hexagonal KSnBi (space group P63mc, no. 186) | PBEsol | bulk modulus B_0 21 GPa